Q: What does HSE06 give for Tl2AcPuS4 (P2/m)?
A: The calculated band gap is 2.32 eV.

Measurements on Pb2V2O5(SeO3)2 (triclinic) find a band gap of 2.39 eV.
Q: What does HSE06 with spin-orbit coupling give for Pb2V2O5(SeO3)2 (P-1) (on the r2SCAN structure)?
A: The calculated band gap is 3.63 eV.